Co3FeS8 [No. 148]
functional: r²SCAN
total spin moment per formula unit: 3.0 μB

Al2Co2IrNiTi2 [No. 115]
functional: r²SCAN
remark: another spin order may be lower
total spin moment per formula unit: 2.99 μB

Ga5Ni3Sc2 [No. 36]
functional: r²SCAN
total spin moment per formula unit: 0.00 μB

InRbSe4Y2 [No. 166]
functional: r2SCAN+rVV10
total spin moment per formula unit: 0.00 μB

O3Rb2Sn [No. 63]
functional: HSE06
total spin moment per formula unit: 0.00 μB

orthorhombic perovskite CaO3V
functional: r²SCAN
total spin moment per formula unit: 0.00 μB

D019 Co3Mo
functional: TM
remark: other calculations of this phase find no net moment
total spin moment per formula unit: 1.04 μB

Bi4Pb3Pd3 [No. 87]
functional: r2SCAN+rVV10
total spin moment per formula unit: 0.00 μB

Hf2CuSi3 [P-4m2]
functional: r²SCAN
total spin moment per formula unit: 0.00 μB

Co7Fe2MnPt2 [No. 25]
functional: GGA-PBE
remark: another spin order may be lower
total spin moment per formula unit: 21.04 μB

OsSbTe [No. 14]
functional: r2SCAN+rVV10
total spin moment per formula unit: 0.00 μB

μ-Co7Nb6
functional: r²SCAN
remark: the magnetic order is undecided
total spin moment per formula unit: 0.00 μB

Cs3Sn3SiCl13 [P-3]
functional: HSEsol
total spin moment per formula unit: 0.00 μB

Cs2S3Sn [No. 12]
functional: r2SCAN+rVV10
total spin moment per formula unit: 0.00 μB

Mn2P2Tl [No. 139]
functional: r²SCAN
total spin moment per formula unit: 0.00 μB

wurtzite OZn [No. 186]
functional: r²SCAN
total spin moment per formula unit: 0.00 μB